PbCd4SeTe4 in I4/mmm by DFT-HSE06 => unit-cell volume (Z = 2) 564.7 Å³, volume per atom 28.24 Å³
MnFePdNi9 in Amm2 by PET-OMat-S (machine-learned potential) => conventional cell volume (Z = 2) 274.3 Å³
TiPd4Sn in C2/m by DFT-r2SCAN => cell volume V (Z = 2) 189.7 Å³
V3Fe3Sn4 in C2/m by DFT-r2SCAN => conventional cell volume (Z = 4) 682.4 Å³
B3 CaTe by AFQMC => unit cell volume 353.4 Å³, number of formula units Z 4
Be2TeSe in Pmn21 by r2SCAN+rVV10 => unit-cell volume 157.1 Å³, number of formula units Z 2
AuGa in P21/m by DFT-r2SCAN => unit-cell volume (Z = 2) 70.92 Å³
MoCoPt2 in I4/mmm by DFT-r2SCAN => volume of the conventional unit cell 114.1 Å³, number of atoms in the cell 8
Rb2H4AsPO8 in C2 by MACE-MPA-0 (machine-learned potential) => unit cell volume (32 atoms) 468.9 Å³
orthorhombic Cu2GeSe3 in Imm2 by DFT-r2SCAN => cell volume V (12 atoms) 259.0 Å³
YAlN2 in P4/mmm by DFT-PBEsol => cell volume V (Z = 1) 47.58 Å³, volume per atom 11.90 Å³
Zr8CoNi3 in P422 by PET-OMat-S (machine-learned potential) => unit cell volume 221.2 Å³, number of formula units Z 1
Ba2IrCuO6 in I4/m by MACE-MPA-0 (machine-learned potential) => unit cell volume 281.1 Å³, number of formula units Z 2
MoOCl2 in C2/m by r2SCAN+rVV10 => unit cell volume (Z = 4) 303.7 Å³
AgLa2Y in P4/mmm by PET-OMAD-S (machine-learned potential) => unit cell volume 116.5 Å³, number of formula units Z 1, volume per atom 29.13 Å³
Li2PdAl in F-43m by LAK => conventional cell volume 229.8 Å³, number of atoms in the cell 16
cubic ZnTe by DFT-PBEsol => volume of the unit cell (Z = 4) 223.4 Å³
Ca5Zn in P4/mmm by DFT-r2SCAN => unit-cell volume (Z = 1) 219.4 Å³
ScSbSe3 in R3m by DFT-PBEsol => conventional cell volume (hexagonal axes, Z = 3) 368.5 Å³
SrCaCuGeSi2 in Fmmm by DFT-r2SCAN => unit-cell volume 1048 Å³, number of formula units Z 8, volume per atom 21.84 Å³
TaNb2V2N5 in R3m by PET-OMAD-S (machine-learned potential) => cell volume (hexagonal axes) 291.9 Å³, number of formula units Z 3
Zr2Te3 in C2/m by DFT-r2SCAN => volume of the unit cell (20 atoms) 574.4 Å³, volume per atom 28.72 Å³
NaPF6 in P-31c by DFT-r2SCAN => unit-cell volume (16 atoms) 197.3 Å³
AgAlGeTe4 in I-4 by HSEsol => unit-cell volume 423.9 Å³, number of atoms in the cell 14